MnFe8Rh3 in Pmmm, start: PBEsol / G0W0 from PBEsol / lifetime of electrons at 2 eV by G0W0 from PBEsol: 3.1 fs / inelastic mean free path of electrons at 2 eV by G0W0 from PBEsol: 0.8 nm / lifetime of holes at 2 eV by G0W0 from PBEsol: 3.2 fs / inelastic mean free path of holes at 2 eV by G0W0 from PBEsol: 0.6 nm / inelastic mean free path of electrons at 5 eV by G0W0 from PBEsol: 1.1 nm / ratio of majority to minority electrons' paths at 2 eV by G0W0 from PBEsol: 27.4
HfNiAu in I4mm, start: PBEsol / G0W0 from PBEsol / lifetime of electrons at 2 eV by G0W0 from PBEsol: 10.1 fs / inelastic mean free path of electrons at 2 eV by G0W0 from PBEsol: 3.2 nm / lifetime of holes at 2 eV by G0W0 from PBEsol: 4.8 fs / inelastic mean free path of holes at 2 eV by G0W0 from PBEsol: 0.7 nm / inelastic mean free path of electrons at 5 eV by G0W0 from PBEsol: 0.6 nm